DFT results

Task: estimate the r²SCAN+rVV10 result for C14H10F2O4S2 (P-1).
Answer: per-atom electron population of the occupied C(2p) states 2.5, occupied C 2p band centre relative to the VBM -5.90 eV, per-atom electron population of the occupied H(1s) states 0.7, occupied H 1s band centre relative to the VBM -6.09 eV, per-atom electron population of the occupied O(2p) states 4.3 and occupied O 2p band centre relative to the VBM -4.46 eV

Q: What does DFT (r2SCAN) give for Ti2VSi2 (P4/mbm)?
A: The per-atom electron population of the occupied Ti(3d) states is 3.1, the band center ε_3d − EF of occupied Ti states is -1.82 eV, the per-atom electron population of the occupied V(3d) states is 3.9, the band center ε_3d − EF of occupied V states is -1.29 eV, the per-atom electron population of the occupied Si(3p) states is 3.1 and the band center ε_3p − EF of occupied Si states is -3.43 eV.